r2SCAN+rVV10 gives CuAu-type CuInTe₂ a cell volume V of 119.6 Å³ and a number of formula units Z of 1.

PBE gives Cd₂HgZnTe₄ (P3m1) a volume of the unit cell of 277.7 Å³ and a number of formula units Z of 1.

PET-OMat-S (machine-learned potential) gives MnCo₂ (P3̄m1) a unit cell volume of 30.68 Å³ and a number of atoms in the cell of 3.

r²SCAN gives LiCaAl₂ (R3̄m) a unit-cell volume (hexagonal axes) of 742.3 Å³ and a number of atoms in the cell of 36.

N12-SX predicts that La2H2Te2SeS (Pm) has a conventional cell volume of 219.0 Å³, a number of formula units Z of 1 and a volume per atom of 27.38 Å³.

PBEsol predicts that Li₂IrOsO₆ (R3) has a volume of the conventional unit cell (hexagonal axes) of 291.1 Å³ and a number of atoms in the cell of 30.

r²SCAN predicts that BeCu₂ZrS₄ (P1) has a cell volume V of 281.6 Å³, a number of formula units Z of 2 and a volume per atom of 17.60 Å³.

optPBE-vdW predicts that Cs₂CaZn₂S₄ (C2/m) has a volume of the unit cell of 490.2 Å³ and a number of formula units Z of 2.